RbHgICl2 in Pmmn
functional: HSE06
calculated band gap: 3.3 eV

Magnéli phase tetravanadium heptoxide, (2 1 4) slab, top layer 1.5 O (out of 2 O), then 0.5 O (out of 2 O) and V4O3
functional: r2SCAN
WF: 5.0 eV

AuLa4LiO8 in Cmmm
functional: r2SCAN
mean onsite force constant of the lithium atoms: 40 N/m
mean onsite force constant of the lanthanum atoms: 202 N/m
mean onsite force constant of the gold atoms: 458 N/m
mean onsite force constant of the oxygen atoms: 144 N/m

a-Ge28As29Se43
functional: r²SCAN+rVV10
remark: a learned potential made the glass
mass density: 4.55 g/cm^3

GaCa5 in P4/mmm
functional: r2SCAN
average Ca Bader charge: 0.42 e
average Ga Bader charge: -2.09 e

CrVO4-type InPO4 in Cmcm
functional: r2SCAN
frequency of the lowest Γ-point optical mode (negative values denote imaginary frequencies): 90.89 cm^-1
average κ_L at 300 K: 10.15 W/mK
average κ_L at 300 K (isotopically pure): 10.16 W/mK

tetragonal InGaP2 (112) [zincblende (110)]/tetragonal AlInAs2 (112) [zincblende (110)] interface, fit 2
functional: r²SCAN+rVV10
remark: not checked against measurements
band offset VBM(InGaP2) − VBM(AlInAs2): -0.19 eV
band offset CBM(InGaP2) − CBM(AlInAs2): 0.07 eV

TaLi3Se2Te2 in Cmm2, +0.75% uniaxial strain along [010]
functional: PBEsol
total (electronic + ionic) dielectric constant: 5

AgIrO3 in P-1
functional: r2SCAN
Ag 4d PDOS at E_F (states/eV/Ag atom): 0.10
Ir 5d PDOS at E_F (states/eV/Ir atom): 0.59
O 2p PDOS at E_F (states/eV/O atom): 0.17

Hf5Sb3 in Pnma
functional: r2SCAN
Hf 5d orbital occupancy per atom: 3.2
occupied Hf 5d band centre relative to E_F: -2.35 eV
Sb 5s orbital occupancy per atom: 1.4
occupied Sb 5s band centre relative to E_F: -10.74 eV
Sb 5p orbital occupancy per atom: 3.6
occupied Sb 5p band centre relative to E_F: -4.14 eV

Cd5Ac in P6/mmm
functional: r2SCAN
width of the energy range where the principal components of Re ε differ in sign: 0.00 eV
mean interband ε″ (800–2500 nm): 40

Cs2HgCl4 (cesium tetrachloromercurate) in Pnma
functional: r²SCAN+rVV10
energy above the convex hull: 17 meV atom⁻¹
atomization energy per atom: 2.81 eV per atom
ρ: 4.19 g/cm^3
formation energy E_f calculated with spin–orbit coupling (SOC): -1.729 eV per atom

MoHfGaO6 in P4_2nm
functional: r²SCAN+U
bulk modulus B_0: 230 GPa

Sn2Pb2SSe3 in P3m1, at 4.5 GPa
functional: LDA
calculated lowest direct band-gap energy E_dir: 0.346 eV

RhTiP in P-62m
functional: SevenNet-l3i5 (machine-learned potential)
frequency of the lowest Γ-point optical mode (negative values denote imaginary frequencies): -76.92 cm^-1

davemaoite (calcium metasilicate) in Pm-3m, +1% uniaxial strain along [001]
functional: r2SCAN
strain energy per atom: 0.791 meV atom⁻¹
uniaxial normal stress (compression negative): 2.753 GPa

V2W in Fd-3m
functional: SevenNet-l3i5 (machine-learned potential)
frequency of the lowest Γ-point optical mode (negative values denote imaginary frequencies): 68.72 cm^-1

Cu8As in I4/mmm
functional: r²SCAN+rVV10
E_form: 0.0 eV per atom

BiGa2Sr6 in Immm
functional: r2SCAN
V/N: 38 Å3/atom

As2O5 in P41212
functional: r²SCAN shifted to the HSE06 gap
long-wavelength refractive index: 1.81
optical permittivity ε_opt: 3.26
n(589 nm): 1.83
static electronic birefringence: 0.013
Δn(589 nm): 0.011
Abbe number: 42

Fe2PaWO8 in I-4m2
functional: r²SCAN+U
net magnetization: 0.0 Bohr magnetons per atom

Co4Ir in I4/m
functional: r²SCAN + SOC
Co orbital magnetic moment (spin quantization axis along c): 0.077 μ_B
orbital moment per Co atom (M ∥ a): 0.077 μ_B

Mn2Mg3Y4 in P2/m
functional: r2SCAN
plasma frequency ω_p: 1.75 eV
√⟨v_F²⟩: 1.94 ×10⁵ m/s
ρλ: 35.3 ×10⁻¹⁶ Ω m²
smallest intraband plasma frequency: 1.25 eV
maximum plasma frequency: 2.30 eV
product of bulk resistivity and mean free path (ρ_0λ) along the optimal axis: 24.1 ×10⁻¹⁶ Ω m²

AlBa3LiSb2Se2 in P2/m
functional: r2SCAN
net magnetization: 0.0 Bohr magnetons per atom